We ran WC on intermetallic Mg₄PdZn₂ (R3̄m, no. 166) and found that its density of states N(E) averaged over approximately E_F ± 0.2 eV is 0.310 states/eV per atom.
We ran MS1 on ε-FeSi-type nickel monosilicide and found that its density of states N(E) averaged over approximately E_F ± 0.2 eV is 0.317 states/eV per atom.
We ran r2SCAN+SOC on gallium nitride (Ga₂N) (P6₃mc, no. 186) and found that its density of states N(E) averaged over approximately E_F ± 0.2 eV is 0.139 states/eV per atom.
We ran DFT (PBEsol) on ordered Hf₀.₅Zr₀.₅Fe₂ (F4̄3m, no. 216) and found that its density of states N(E) averaged over approximately E_F ± 0.2 eV is 0.867 states/eV per atom, its spin polarization near E_F is -16.13 %, its maximum local spin moment is 1.698 μ_B, its E_MAE (easy axis > 0) is 0.000 meV per atom, its magnetocrystalline anisotropy constant K (K > 0 for an easy axis) is 0.000 MJ/m³ and its orbital magnetic moment of the most magnetic element is 0.049 μ_B.
We ran optB88-vdW on yttrium cobalt silicide (YCoSi) (P4/nmm, no. 129) and found that its density of states N(E) averaged over approximately E_F ± 0.2 eV is 0.873 states/eV per atom, its spin polarization near E_F is 27.23 % and its maximum local spin moment is 0.202 μ_B.
We ran hybrid DFT (HSE06) on a (0001) film of V (about 11 Å thick) and found that its density of states N(E) averaged over approximately E_F ± 0.2 eV is 0.973 states/eV per atom.
We ran DFT (PBEsol) on intermetallic Co₂HfGa (P4/mmm, no. 123) (ε_biax = -3% in the (001) plane) and found that its density of states N(E) averaged over approximately E_F ± 0.2 eV is 0.499 states/eV per atom, its avg. Fermi velocity v_F is 3.728 10⁵ m/s, its ΔE vs. the undeformed cell is 14.90 meV per atom and its half-trace of the in-plane stress tensor (compression negative) is -7.162 GPa.
When intermetallic BaLa₂Zn₂ (Cmmm, no. 65) is calculated with r2SCAN+SOC, the density of states N(E) averaged over approximately E_F ± 0.2 eV is 1.345 states/eV per atom.
We ran DFT (r2SCAN) on intermetallic Fe₂Co₅Ni₃ (P3m1, no. 156) (keeping the Ru₂Co₅Ni₃ lattice) and found that its density of states N(E) averaged over approximately E_F ± 0.2 eV is 0.856 states/eV per atom, its spin polarization near E_F is -68.55 % and its maximum local spin moment is 2.878 μ_B.
We ran DFT (PBEsol) on intermetallic MoPt₂ (Immm, no. 71) and found that its density of states N(E) averaged over approximately E_F ± 0.2 eV is 0.612 states/eV per atom and its avg. Fermi velocity v_F is 5.329 10⁵ m/s.
When Cu3CS4 (I-42m) (+1% uniaxial strain along [001]) is calculated with r2SCAN+D3(BJ)-ATM (remark: doubtful: the average over energy may be far from the value at the Fermi level itself, and can even change the other way), the density of states N(E) averaged over approximately E_F ± 0.2 eV is 0.622 states/eV per atom.
When MgAg2SnSe4 (P-42m) (-1.5% uniaxial strain along [001]) is calculated with DFT (LDA), the density of states N(E) averaged over approximately E_F ± 0.2 eV is 0.113 states/eV per atom.